DFT results

crystal  space group  functional  remark  result
Ca1 Pd3 Sn2  Pnma, no. 62  r2SCAN  -  E$_{hull}$ 0.0 meV/atom; cohesive energy per atom 4.19 eV/atom; DOS at the Fermi level 0.41 per eV per atom; unrenormalized Sommerfeld coefficient γ$_{0}$ 5.76 mJ/(mol K²); theoretical density 8.45 g/cc; E$_{form}$ (SOC) -0.696 eV/atom
a-Ca$_{80}$Al$_{20}$ (at.%)  -  r2SCAN  a learned potential made the glass  vibrational entropy at 300 K 4.80 k_B per atom; zero-point vibrational energy (ZPVE) 24.4 meV/atom
In1 Pd5  Cmmm, no. 65  r2SCAN  -  E$_{hull}$ 3 meV/atom; cohesive energy per atom 4.16 eV/atom; DOS at the Fermi level 0.77 per eV per atom; unrenormalized Sommerfeld coefficient γ$_{0}$ 10.86 mJ/(mol K²); theoretical density 11.49 g/cc
Ag3 S1 Se1  P$\bar{1}$, no. 2  r2SCAN  -  E$_{hull}$ 50 meV/atom; cohesive energy per atom 2.89 eV/atom; DOS at the Fermi level 0.21 per eV per atom; unrenormalized Sommerfeld coefficient γ$_{0}$ 2.45 mJ/(mol K²); theoretical density 6.65 g/cc